Simulation summary

compound & space group & functional & result \\
\hline
sodium palladium chloride Na$_2$PdCl$_6$ & P2$_1$/c & r2SCAN meta-GGA & unit cell volume (Z = 2) 416.3 Å³ \\
palladium gold antimonide Pd$_5$Au$_2$Sb & I4/mmm & r2SCAN meta-GGA & cell volume 258.6 Å³; number of atoms in the cell 16 \\
LaNi$_2$Ga intermetallic & Pmmn & r2SCAN meta-GGA & unit cell volume 145.4 Å³; number of formula units Z 2 \\
CuIn$_2$ intermetallic & Fm$\bar{3}$m & r2SCAN meta-GGA & unit cell volume (Z = 4) 249.3 Å³ \\